Calculated properties

At the PBEsol level, Ba2CoZnS4 (P4/mmm) (remark: doubtful; another spin order may be lower) shows a magnetic moment of 1.60 μB/formula unit.
At the OFR2 level, B2 FeCo shows a magnetic moment of 4.6 μB per formula unit.
At the r2SCAN level, Hf2Zr2O (P-3m1) shows a net moment of 0.00 μB per formula unit.
According to PBE, FeRhAs (Pnma) has a magnetic moment of 1.91 μB/formula unit.
At the r2SCAN level, Cs3RhPb4 (P4/mmm) shows a net magnetic moment of 0.00 μB per formula unit.
According to r2SCAN, magnesium chlorite (C2) has a net magnetic moment per formula unit of 0.00 μB.
At the r2SCAN+rVV10 level, CaReF6 (R-3) (remark: other calculations of this phase find no net moment) shows a net moment per formula unit of 3.00 μB.
At the r2SCAN level, Ag2OF (P-3m1) (remark: the magnetic order is undecided) shows a magnetic moment of 0.22 μB/formula unit.
At the r2SCAN+rVV10 level, gallium antimonate (Pnc2) shows a net magnetic moment of 0.00 μB per formula unit.
According to r2SCAN, ScFe2Si2 (Pbcm) has a net magnetic moment per formula unit of 0.00 μB.
At the WC level, LuMn2Si2 (I4/mmm) (remark: other calculations of this phase find no net moment) shows a total spin moment per formula unit of 3.57 μB.
At the rVV10 level, MnSeTe (P3m1) shows a magnetic moment per formula unit of 3.03 μB.